Simulation summary

Calculations on a statistically disordered mixed crystal of MgSiₓGe₁₋ₓP₂ (x = 0.75) [I4̄2d, no. 122] with DFT (r2SCAN) yield an average silicon–phosphorus nearest-neighbour (NN) separation of 2.26 Å and an average germanium–phosphorus nearest-neighbour (NN) separation of 2.33 Å.
Calculations on a random alloy of WS0.5Se1.5 [P63/mmc] with r²SCAN+rVV10 yield an average tungsten–sulfur nearest-neighbour (NN) separation of 2.41 Å and an average tungsten–selenium nearest-neighbour (NN) separation of 2.53 Å.
Calculations on a statistically disordered mixed crystal of (ScₓGd₁₋ₓ)₂O₃ (x = 0.75) [Ia3̄, no. 206] with DFT (r2SCAN) yield an average scandium–oxygen nearest-neighbour (NN) separation of 2.14 Å and an average gadolinium–oxygen nearest-neighbour (NN) separation of 2.28 Å.
Calculations on a statistically disordered mixed crystal of (TiₓNb₁₋ₓ)₂GaC (x = 0.75) [P6₃/mmc, no. 194] with DFT (r2SCAN) yield an average titanium–carbon nearest-neighbour (NN) separation of 2.12 Å and an average niobium–carbon nearest-neighbour (NN) separation of 2.16 Å.